First-principles data

compound; space group; system; functional; remark; result
HgZn3STe3; R3m; -; Stillinger-Weber (force field); -; bulk modulus 64 GPa
orthorhombic Gd2Mo3O12; -; neutral vacant molybdenum site (VMo), Wyckoff 4c, x = 0.01, y = 0.21, z = 0.38, molybdenum-rich; DFT-r2SCAN; -; "unrelaxed formation energy E_f 18.00 eV; change in total magnetic moment 2 Bohr magnetons"
monoclinic Cu10Te4S13; #8; antisite tellurium on the copper sublattice (TeCu), 2a site (0, 0, 0), most favorable growth conditions for the defect; r2SCAN with HSE06 band edges; -; formation energy with the Fermi level at midgap 1.28 eV
cubic Mn3Al; #225; -; r2SCAN+SOC; "not the ground state; doubtful"; net magnetic moment μ 2.48 μB/atom
monoclinic Pd2VSe4; #12; -; DFT-r2SCAN; -; "ω_p 2.70 eV; rms Fermi velocity ⟨v_F²⟩^(1/2) 3.29 ×10⁵ m/s; interconnect figure of merit ρλ 24.4 ×10⁻¹⁶ Ω m²; lowest plasma frequency ω_p 1.93 eV; plasma frequency along the direction where it is highest 3.41 eV; ρ × λ (best axis) 15.4 ×10⁻¹⁶ Ω m²"
film of PtGe (001) (Pnma) on Pr2O2Te (101) (I4/mmm); -; -; r2SCAN+rVV10; -; "shortest interfacial contact distance 1.83 Å; interface dipole potential step ΔV 2.29 eV"
tetragonal K2CdSiTe4; #121; (100) face, 12.7 Å slab; DFT (LDA); -; E_vac − E_CBM 4.15 eV
Cs2Mo3O(PO4)(P2O7)2; P21/m; -; r2SCAN+U; -; "P–O nearest-neighbor distance 1.49 Å; Mo–O nearest-neighbor distance 1.85 Å; Cs–O nearest-neighbor distance 2.92 Å"
orthorhombic ScTi2Pt2In3; #38; -; DFT-r2SCAN; -; "N_3d(E_F) of Sc in states/(eV·Sc atom) 0.36; N_3d(E_F) of Ti in states/(eV·Ti atom) 1.05; N_5d(E_F) of Pt in states/(eV·Pt atom) 0.24; N_5s(E_F) of In in states/(eV·In atom) 0.036; N_5p(E_F) of In in states/(eV·In atom) 0.15"
Y2ZrPd9; P4/mmm; -; DFT-r2SCAN; -; "bare Drude plasma energy 4.11 eV; lowest plasmon energy ħω_pl 9.37 eV; solar absorptance α_s (opaque) 49 %; visible light transmittance of a 10 nm film 12 %; hyperbolic spectral bandwidth Δ(ħω) 0.00 eV; average imaginary part of the interband relative permittivity (800–2500 nm) 5.3"
orthorhombic SrPtAl2; #63; -; DFT-r2SCAN; -; "modulus of the aluminum nuclear quadrupole coupling e²Qq/h 11.5 MHz; highest ν_NQR(Al) 3.45 MHz"
RhPb2 contact on AlGaSb2 (001); -; -; r2SCAN with HSE06 band edges; this method failed its lab check; "electron barrier height 0.53 eV; hole barrier height 0.32 eV"
ZrTi3Au4In8; I4/mmm; -; SevenNet-0 (machine-learned potential); -; mean atomic volume 20.3 Å³ per atom
monoclinic GdY3Au4; #6; -; DFT-r2SCAN; -; "avg. Bader charge (Gd) 1.56 e; avg. Bader charge (Y) 1.73 e; avg. Bader charge (Au) -1.69 e"
ScGa15S16; P3m1; -; HSE06+D3; -; "theoretical fundamental gap including spin–orbit effects 1.96 eV; ρ 3.93 g/cc; energy relative to competing phases 73 meV per atom"
tetragonal CaNi2P2; #139; -; DFT-r2SCAN; -; density of states within about 0.2 eV of the Fermi energy 0.414 states/eV per atom
TiAs2O6Cl2; P-3; -; SCAN0; -; theoretical bandgap energy 5.61 eV
tetragonal CsLiHgTe2; #119; nitrogen substitutional on tellurium (NTe); r2SCAN+rVV10 with HSE06 band edges; -; "unpaired electron count at charge 0 1; unpaired electron count at charge -1 0.00"
Cs2Sr2AsP; P4mm; -; r2SCAN+rVV10 shifted to the HSE06 gap; -; "real part of the refractive index at 589 nm with the electric field perpendicular to c 2.81; n_c(589 nm) 2.79"
monoclinic Ba2SiTe2S2; #11; -; r2SCAN+rVV10; -; "V_zz(Si) 1.20 ×10²¹ V/m²; EFG asymmetry parameter η at the Si site 0.70; V_zz(S) 9.78 ×10²¹ V/m²; EFG asymmetry parameter η at the S site 0.05; modulus of the sulfur nuclear quadrupole coupling e²Qq/h 16.4 MHz; highest ν_NQR(S) 8.21 MHz"
tetragonal MgFeCu2; #119; -; DFT-r2SCAN; -; net magnetic moment μ 0.00 μB/atom
rhombohedral CrF3; #167; -; Boltzmann equation in r2SCAN+U; -; "wave-like tunneling fraction of the lattice thermal conductivity at 300 K from the Boltzmann transport equation with r2SCAN+U 2.77 %; mean relative phonon linewidth at 300 K (BTE, r2SCAN+U) 1.15 %"
monoclinic Y5O7; #12; ε_[010] = +4.5%, uniaxial; DFT-HSE06; -; theoretical bandgap energy 0.00 eV
hexagonal Au2TlSb; #187; -; DFT-r2SCAN; -; bulk modulus 77 GPa
tetragonal MoPt; #123; (101) face, 11.3 Å slab; BEEF-vdW; -; surface formation energy 2.22 J m⁻²
trigonal V3Se3I; #156; -; r2SCAN+D4; -; exfoliation energy 18.0 meV/Å²
rhombohedral Na3Ca3IO8; #166; -; DFT-r2SCAN; -; "electron density-of-states effective mass 0.55 m0; N_c at 300 K 1e+19 cm^-3; E_CB2 − E_CB1 3.95 eV; hole effective mass 3.8 m0; density of states effective mass of holes 6.6 m0; effective density of states in the valence band at 300 K 4.2e+20 cm^-3"
YBiTe3; P21/m; at 600 K; r2SCAN+rVV10; -; "phononic part of the thermal conductivity 0.72 W/(m·K); phonon thermal conductivity of the isotopically pure crystal 0.72 W/(m·K); κ_lat (grain size 100 nm) 0.56 W/(m·K); thermal diffusivity of the lattice 0.63 mm²/s; heat capacity at constant volume (C_v) 1.15 MJ/(m³ K); anharmonic phonon linewidth as a percentage of phonon frequency (weighted by heat capacity) 4.8"
tetragonal ordered Hf0.75Zr0.25O2; #121; -; DFT-r2SCAN; -; "slope of the CB edge energy vs. temperature at T = 300 K in a fixed cell -0.12 meV/K; ZPR_c at fixed lattice constants -194 meV; conduction band edge shift at 300 K (fixed lattice) -205 meV"
Ba2Cu2P2Te2O13; C2/c; at 300 K; DFT-r2SCAN; -; "median heat-carrier speed in the most thermally conductive direction 1.8 km/s; median τ_ph (heat carriers, highest-κ direction) 5.0 ps"
orthorhombic Ba3Cu2In9; #71; -; DFT-r2SCAN; -; "hyperbolic spectral bandwidth Δ(ħω) 0.00 eV; average imaginary part of the interband relative permittivity (800–2500 nm) 45"
triclinic LaFeN3; #2; -; DFT-r2SCAN; -; net magnetic moment μ 0.00 μB/atom